DFT results

compound & space group & system & functional & remark & result \\
\hline
Zr$_2$Cr$_4$Si$_5$ & Ibam, orthorhombic & V$_{\mathrm{Zr}}^{0}$, Zr-rich conditions & r2SCAN & - & defect formation energy without geometry optimisation 3.43 eV; change in total magnetization 0.1 μB \\
Ti$_2$NiP & P2$_1$/m, monoclinic & (100) face, t$_{film}$ = 9.1 Å & r2SCAN+rVV10 & doubtful: it includes the strain energy of another functional's geometry & surface energy γ 2.66 J/m2 \\
TaOsIr & Ama2, orthorhombic & - & r2SCAN & - & K$_0$ 311 GPa \\
Pb2As3O6Br & P21/m & at 300 K & r2SCAN & - & κ-weighted median phonon group velocity for transport along the most conductive direction 1.5 km s⁻¹; τ$_{median}$ of heat carriers along the axis of largest κ 0.86 ps \\
MnPt5As & P4/mmm & - & r2SCAN & - & hyperbolic window width 0.00 eV; average interband ε₂ between 800 and 2500 nm 32 \\
BN & R3m & - & G0W0@r2SCAN & - & theoretical direct QP gap (G₀W₀+SOC) 10.10 eV; theoretical G0W0+SOC direct–fundamental gap difference 2.29 eV \\
alpha-quartz SiO$_2$ & P3$_2$21, trigonal & P$_{\mathrm{Si}}$-S$_{\mathrm{O}}$ & r2SCAN & - & (+1/+2) defect level above the top of the valence band -0.63 eV \\
SrMg2N2 & P-3m1 & La on Sr's site & r2SCAN with HSE06 band edges & further charges may be stable & number of unpaired spins in charge state +1 0.00; number of unpaired spins in charge state 0 1 \\
SrCu$_4$Ga$_4$ & I4/m, tetragonal & - & r2SCAN & metallic, and in good metals electrons carry most of the heat & ratio of bulk to shear moduli (K/G) 2.41; compressional wave velocity 4.49 km s⁻¹; shear wave velocity 2.32 km s⁻¹; average elastic wave velocity v$_m$ 2.60 km s⁻¹; Debye characteristic temperature 297 K; minimal lattice thermal conductivity (k$_{min}$) 0.75 W m⁻¹ K⁻¹ \\
In$_5$AsSb$_4$ & R3m, rhombohedral & - & r2SCAN & - & density of states within about 0.2 eV of the Fermi energy 0.036 states/eV per atom \\
cubic Au(100) on a cubic ZnGa$_2$O$_4$(110) substrate, coincidence cell 4 & - & - & r2SCAN+rVV10 & - & d$_{min}$ (film–substrate) 2.34 Å; interface dipole barrier -0.0678 eV \\
Mg4AuGa & P4/mmm & - & r2SCAN & - & gold 5d density of states at the Fermi energy per eV per gold atom 0.026; gallium 4s density of states at the Fermi energy per eV per gallium atom 0.048; gallium 4p density of states at the Fermi energy per eV per gallium atom 1.08 \\
MnMg$_2$LuH$_8$ & P$\bar{3}$m1 & - & r2SCAN & - & energy above the hull (EAH) 37 meV/atom; cohesive energy per atom 2.84 eV per atom; ρ$_{calc}$ 4.84 g/cm³ \\
C$_{14}$H$_{15}$Cl$_2$HgN$_3$ & P$\bar{1}$, triclinic & - & r2SCAN+rVV10 & - & occupation n_2p per C atom 2.8; barycentre of the filled part of the C 2p band referenced to the valence band edge E$_v$ -5.57 eV; occupation n_3p per Cl atom 5.6; barycentre of the filled part of the Cl 3p band referenced to the valence band edge E$_v$ -2.33 eV \\
Te2SO7 & Pmn21 & Cl on O's site, site 4b at 0.24 0.91 0.87 & r2SCAN+rVV10 with HSE06 band edges & - & zero-phonon energy for hole capture at a centre of charge 0 3.15 eV; Franck-Condon shift d$_{FC}$ for capture of a hole by a center of charge 0 1.62 eV; average phonon energy for hole capture in charge state 0 43 meV; lower bound on the HR factor for hole capture at charge 0 37.9; classical barrier for nonradiative hole capture in charge state 0 0.36 eV; E$_{em}$ (radiative h⁺ capture, initial charge 0) 1.53 eV \\
Cs2Zn(CO3)2 & R-3m & - & HSE06 & - & theoretical direct gap E$_g$^dir 5.24 eV; theoretical band gap with SOC 5.24 eV \\
Cu(C2SO4F3)2·4H2O & P-1 & - & r2SCAN+rVV10 & - & spontaneous magnetization 0.034 T \\
SrWON$_2$ & P1, triclinic & - & r2SCAN & - & mean Bader effective charge Q$_B$ of Sr 1.59 e; mean Bader effective charge Q$_B$ of W 2.69 e; mean Bader effective charge Q$_B$ of O -1.32 e; mean Bader effective charge Q$_B$ of N -1.48 e \\
La$_2$FeIn & P4/mmm, tetragonal & - & PBEsol & - & V/N 24.9 Å³ per atom \\
Be$_7$SiN$_6$ & R$\bar{3}$m, rhombohedral & temperature: 300 & Boltzmann equation in PET-MAD, on a structure that the potential relaxed and DFT didn't & - & MLIP-BTE average phonon linewidth normalized by frequency at 300 K 10.72 % \\
Ti$_2$NbO$_6$ & P$\bar{3}$1m, trigonal & - & r2SCAN+U & - & energy above the hull (EAH) 50 meV/atom; ρ$_{calc}$ 4.90 g/cm³ \\
NaBaBi & P$\bar{6}$2m, hexagonal & - & r2SCAN and r2SCAN+rVV10 & - & largest linear electro-optic coefficient 3.41 pm/V; largest EO figure of merit n³r 98.8 pm/V; highest n³r normalized by the relative permittivity in the field direction 5.90 pm/V \\
Mg$_{15}$ZnSn$_{16}$As$_{16}$P$_{16}$ & C2, monoclinic & - & HSEsol & - & ΔE$_f$ -0.36 eV per atom \\
Cs4TlI4Cl & I4 & -0.8% uniaxial strain along [100] & HSE06 & - & theoretical energy band gap 4.64 eV \\